crystal  case  theory  remark  migration barrier (in all three dimensions) [eV]
Si (silicon)  interstitial Ar diffusion, charge state 0  r²SCAN  -  1.18
C (carbon)  interstitial Si diffusion, diamond-cubic, charge state 0, unpaired electrons: 2  HSE  If the spin changes on the way, to 0 unpaired electrons, the barrier in r2SCAN could be as low as 4.75 eV; If the spin changes on the way, to 0 unpaired electrons, the barrier in HSE06 could be as low as 4.83 eV, or lower if opposite spins part  6.84